crystal & symmetry & method & result \\
\hline
GaHfSi & Imma, orthorhombic & SG4 & cell volume V (Z = 4) 190.1 Å³ \\
NbO2 (niobium dioxide) & I41/amd, tetragonal & SevenNet-l3i5 (machine-learned potential) & cell volume V 150.3 Å³; number of formula units Z 4 \\
La4Ga3Al & Pmm2 & r²SCAN & cell volume V 227.2 Å³; number of formula units Z 1; volume per atom 28.40 Å³ \\
Ga2LaSc2 & Fmmm, orthorhombic & GGA-PBEsol & cell volume V (Z = 4) 466.7 Å³ \\
CoPt2Ge4 & C2/m & r²SCAN & cell volume V 223.6 Å³; number of formula units Z 2; volume per atom 15.97 Å³ \\
GeSnTe2 & P4/mmm, tetragonal & LDA & cell volume V 111.5 Å³; number of formula units Z 1 \\
Co2InTh2 & P4/mbm, tetragonal & r²SCAN & cell volume V 207.6 Å³; number of atoms in the cell 10 \\
C6H4P4N2F8 & P-1, triclinic & r²SCAN+D4 & cell volume V 648.5 Å³; number of atoms in the cell 48 \\
tetragonal strontium carbide & - & GGA-PBEsol & cell volume V (6 atoms) 111.1 Å³ \\
BPt6Ti2 & Fm-3m, cubic & BEEF-vdW & cell volume V 546.6 Å³; number of formula units Z 4 \\
CuF6Fe & P42/n, tetragonal & r²SCAN+U & cell volume V 396.2 Å³; number of atoms in the cell 32 \\
Au4MoW & Amm2, orthorhombic & EAM (force field) & cell volume V 209.9 Å³; number of formula units Z 2; volume per atom 17.49 Å³ \\
rock-salt barium telluride & - & PBE+D3(BJ) & cell volume V (8 atoms) 339.7 Å³; volume per atom 42.46 Å³ \\
C14H18N4O2 & P-1 & r²SCAN+rVV10 & cell volume V 656.6 Å³; number of atoms in the cell 76 \\
Bi3K2Mg4Rb2Sb & I4mm, tetragonal & r²SCAN & cell volume V 826.3 Å³; number of formula units Z 2 \\
GeSe2 (germanium diselenide) & P-3m1, trigonal & r²SCAN+D4 & cell volume V 69.48 Å³; number of formula units Z 1; volume per atom 23.16 Å³ \\
YGa & Cmcm & r²SCAN & cell volume V 191.3 Å³; number of atoms in the cell 8 \\
InB2N2P & Imm2 & GGA-PBEsol & cell volume V 197.3 Å³; number of atoms in the cell 12 \\
orthorhombic arsenic(V) oxide & - & r²SCAN & cell volume V 342.7 Å³; number of atoms in the cell 28; volume per atom 12.24 Å³ \\
Al8Fe4Hf & I4/mmm, tetragonal & r²SCAN & cell volume V 363.5 Å³; number of formula units Z 2 \\
ordered Ba0.25Ca0.75MgBiH & I4mm, tetragonal & GGA-PBEsol & cell volume V 715.3 Å³; number of atoms in the cell 32 \\
FeMnNiPd & P3m1, trigonal & GGA-PBEsol & cell volume V (Z = 1) 45.44 Å³ \\
BaSSe & Cc, monoclinic & r²SCAN+rVV10 & cell volume V 373.9 Å³; number of formula units Z 4 \\
Bi2HgSn2 & I4/mmm, tetragonal & r²SCAN & cell volume V (10 atoms) 362.5 Å³ \\